{"compound": "Ga5BN6", "space_group": "P3m1", "method": "r2SCAN meta-GGA", "CBM effective mass [m₀]": 0.22}
{"compound": "ZrIrP", "space_group": "F-43m", "method": "r2SCAN+D3(BJ)+SOC", "CBM effective mass [m₀]": 0.20}
{"compound": "MgTaV2O6", "space_group": "P1", "method": "r2SCAN+U", "CBM effective mass [m₀]": 21.00}
{"compound": "Sn2Pb2STe2Se", "space_group": "Pm", "method": "r2SCAN+rVV10", "CBM effective mass [m₀]": 0.22}